{"compound": "orthorhombic Ge3SbO8", "space_group": "No. 71", "method": "r²SCAN", "magnetic moment [μB/formula unit]": 0.00}